Calculated properties

crystal & space group & case & theory & remark & result \\
\hline
SnPo & R3m, rhombohedral & - & r²SCAN+rVV10 & - & NN Sn–Po separation 3.12 Å \\
Fe$_3$NiRh$_2$ & Cmmm, orthorhombic & - & r²SCAN+SOC & - & orbital magnetic moment of nickel with spins along the a axis 0.045 Bohr magnetons; orbital magnetic moment of nickel with spins along c 0.059 Bohr magnetons \\
cobalt diphosphide & P2$_1$/c, monoclinic & 600 K & r2SCAN & - & median phonon MFP for thermal transport 33 nm; median group velocity v$_g$ of the heat carriers 4.3 km s⁻¹; median lifetime of heat-carrying phonons 8.6 ps \\
a-GeSbSe (atomic ratio Ge:Sb:Se = 18:20:62) & - & - & r²SCAN+rVV10 & a learned potential made the glass & clamped-ion relative permittivity 8.36; static permittivity ε$_s$ 19.3 \\
Fe$_2$GeO$_5$ & Cmcm, orthorhombic & - & r²SCAN+U & - & m$_e$* 9.40 m_0 \\
BaMg2CrH8 & P-3m1 & - & r2SCAN & - & pressure coefficient of the band gap dE_g/dP -26.0 meV/GPa; theoretical hydrostatic deformation potential of the gap (dE_g/dlnV) 1.17 eV; theoretical direct-gap volume deformation potential a$_V$ 0.39 eV; d ln M/d ln V 0.24; bulk modulus B 44.9 GPa \\
Sr6Ir(CN2)2N3 & P21212 & - & r2SCAN & - & Ir 5d electron count per atom (filled states) 7.7; Ir 5d-band center vs. VBM (occupied states) -2.43 eV; C 2p electron count per atom (filled states) 2.0; C 2p-band center vs. VBM (occupied states) -7.28 eV; N 2p electron count per atom (filled states) 4.3; N 2p-band center vs. VBM (occupied states) -3.82 eV \\
orthorhombic AlGaN$_2$(010) [wurtzite (10-10)]/tetragonal AuI(001) interface & - & - & r²SCAN+rVV10 & - & separation work 0.339 J m⁻²; closest atomic contact across the interface 3.33 Å; interface dipole 0.537 eV \\
TiMnRhGe & F-43m, cubic & (110) surface, 8.4 Å slab & BEEF-vdW & - & largest local spin magnetic moment μ$_{spin}$ 2.806 Bohr magnetons \\
Ti$_4$N$_2$O$_5$ & I4cm, tetragonal & - & HSE06 & - & m$_e$* 0.96 m_0 \\
BaP3 & P21/c & - & r²SCAN+rVV10 & - & single-axis rms displacement u$_{rms}$ (Ba, 0 K) 0.042 Å; single-axis rms displacement u$_{rms}$ (P, 0 K) 0.054 Å \\
chalcopyrite magnesium germanium diphosphide & - & substitutional cobalt impurity at the magnesium site, at the defect's most favorable μ limit & r²SCAN with HSE06 band edges & - & defect formation energy E^f for a mid-gap Fermi level 1.73 eV \\
CsHgBr$_3$ & P3$_1$21, trigonal & - & r²SCAN+rVV10 and r²SCAN & - & peak electromechanical coupling k² of the shear thickness mode 1.2 %; largest effective e$_{31}$ of a substrate-clamped film 0.13 C m⁻²; energy harvesting figure of merit in the optimum orientation 0.14 GPa \\
C14H8Mn2N12W & P-1 & - & r²SCAN+rVV10 & - & B/G ratio 1.88; v$_l$ 4.03 km s⁻¹; shear sound velocity 2.25 km s⁻¹; average sound velocity 2.50 km s⁻¹; θ$_D$ 318 K; minimal lattice thermal conductivity (k$_{min}$) 0.86 W/(m K) \\
Ba$_4$CaTa$_3$O$_{12}$ & Im-3m, cubic & - & r2SCAN & - & average Ba Bader charge 1.58 e; average Ca Bader charge 1.54 e; average Ta Bader charge 2.85 e; average O Bader charge -1.37 e \\
ScHf$_2$Pd$_4$Si$_4$ & Immm, orthorhombic & - & r2SCAN & - & average Bader volume of Sc 12.0 Å^3; average Bader volume of Hf 13.4 Å^3; average Bader volume of Pd 18.4 Å^3; average Bader volume of Si 16.1 Å^3 \\
Rb2LaNpO6 & Fm-3m & - & r2SCAN & - & energy spacing of the two uppermost valence bands 0.00 eV \\
MgY on top of Si(001) & - & - & r²SCAN with HSE06 band edges & this method failed its lab check & Schottky barrier Φ$_n$ 0.06 eV; Schottky barrier Φ$_p$ 1.06 eV \\
LaAc(BO$_3$)$_2$ & C2/c, monoclinic & - & r2SCAN & - & energy above the convex hull 31 meV/atom; cohesive energy per atom 7.01 eV atom⁻¹; density ρ 5.91 g cm⁻³; ΔE$_f$ with SOC -3.322 eV atom⁻¹ \\
Cs$_2$Hg$_3$Ge$_2$S$_8$ & P-1, triclinic & - & r²SCAN+rVV10 & - & energy above the convex hull 0.0 meV/atom; cohesive energy per atom 3.10 eV atom⁻¹; density ρ 5.06 g cm⁻³; ΔE$_f$ with SOC -0.673 eV atom⁻¹ \\
CuHgSeBr & Pmma, orthorhombic & antisite selenium on the bromine sublattice, 2e (0.25, 0, 0.49) & r²SCAN+rVV10 with HSE06 band edges & further charges may be stable & N$_{unpaired}$ (q = 0) 1; N$_{unpaired}$ (q = -1) 0.00 \\
Ba2SrWO6 & R-3 & O vacancy, in the growth that favours it most & r²SCAN with HSE06 band edges & further charges may be stable & defect formation energy E^f for a mid-gap Fermi level -1.68 eV \\
Mo$_4$Cr$_2$Al$_3$C$_3$ & C2/c, monoclinic & - & r2SCAN & - & molybdenum 4d density of states at the Fermi energy per eV per molybdenum atom 0.68; chromium 3d density of states at the Fermi energy per eV per chromium atom 0.74; aluminum 3p density of states at the Fermi energy per eV per aluminum atom 0.11; carbon 2p density of states at the Fermi energy per eV per carbon atom 0.095 \\
C$_5$H$_6$N$_2$OS & P2$_1$/c, monoclinic & - & r²SCAN+rVV10 & - & energy above the convex hull 137 meV/atom; cohesive energy per atom 4.78 eV atom⁻¹; density ρ 1.59 g cm⁻³ \\